DFT results

Crystal, Space group, Theory, Result
AuCl6Cs2, Cmmm, rev-vdW-DF2, unit-cell volume 580.9 Å³; number of formula units Z 2
Ba2SnO4, Pnma, DFT (PBEsol), unit-cell volume (Z = 4) 519.9 Å³
Cu3Ni2Rh, P21/m, r2SCAN meta-GGA, unit cell volume 140.5 Å³; number of formula units Z 2; volume per atom 11.71 Å³
Ba2Ga2O13Ti4, C2/m, r2SCAN+U, conventional cell volume 530.9 Å³; number of atoms in the cell 42
Cd4MgO5, I4/m, MACE-MPA-0 (machine-learned potential), cell volume 257.1 Å³; number of formula units Z 2; volume per atom 12.85 Å³
vacancy-ordered double perovskite Cs2HfI6, -, DFT (PBE), cell volume V (Z = 4) 1731 Å³
Cu16Zn8Sn7NbS32, Cm, r2SCANh, volume of the conventional unit cell 2534 Å³; number of formula units Z 2; volume per atom 19.80 Å³
Ga3AlN2P2, Amm2, HSE06 hybrid DFT, volume of the unit cell 244.7 Å³; number of formula units Z 2
Ni2Au2Sn3, Amm2, DFT-LDA, unit cell volume (Z = 2) 254.9 Å³
Ge2SSn2Te3, P4/mmm, r2SCAN meta-GGA, unit cell volume 222.0 Å³; number of formula units Z 1; volume per atom 27.75 Å³
BaSr4Pd2, Ima2, r2SCAN meta-GGA, volume of the unit cell 1156 Å³; number of formula units Z 4
ZrTaNi2Au2Al2, P3m1, SCAN, unit-cell volume (8 atoms) 124.8 Å³
CGe, Pm, PET-OMat-S (machine-learned potential), volume of the unit cell 101.7 Å³; number of atoms in the cell 8
Tl4CdI6, P4/mnc, DFT (PBE), unit cell volume 893.9 Å³; number of atoms in the cell 22; volume per atom 40.63 Å³
AlAsB3P3, Pm, r2SCAN meta-GGA, volume of the unit cell (Z = 1) 114.6 Å³
Ca2Pd2Sn, Fdd2, r2SCAN meta-GGA, cell volume (40 atoms) 925.2 Å³